At the PET-OMAD-S (machine-learned potential) level, SnZnS2 (space group No. 123) shows a unit-cell volume (4 atoms) of 72.95 Å³ and a volume per atom of 18.24 Å³.
At the DFT-r2SCAN level, CaSn(CO3)2 (space group P21/c) shows a unit-cell volume of 559.2 Å³ and a number of formula units Z of 4.